{"formula": "NiAu2F8", "sg": "P21/c", "xc": "r2SCAN+U", "sizes of spin moments (with spin-orbit coupling, Ni) [μB]": 1.74}
{"formula": "CsBa2NpO5", "sg": "Immm", "xc": "r2SCAN+U", "sizes of spin moments (with spin-orbit coupling, Np) [μB]": 1.73}